DFT results

r2SCAN run on (001)-oriented Ba₂PtAu surface (space group Amm2) finished: Ead (intact N₂, r2SCAN) = -0.17 eV
r2SCAN run on (210)-oriented TiCoP surface (space group Pnma) finished: Ead (intact N₂, r2SCAN) = -0.80 eV
r2SCAN run on HfTi3GeSi7 (space group P-1), (001) surface finished: Ead (intact N₂, r2SCAN) = -0.74 eV